Task: estimate the r2SCAN meta-GGA result for orthorhombic barium nickel phosphide (BaNi10P6) (Cmce).
Answer: mass per unit volume 6.74 g/cc

Task: estimate the r2SCAN meta-GGA result for NaLaP4O12 (P21/c).
Answer: average net Bader charge per Na atom 0.91 e, average net Bader charge per La atom 2.38 e, average net Bader charge per P atom 3.88 e and average net Bader charge per O atom -1.57 e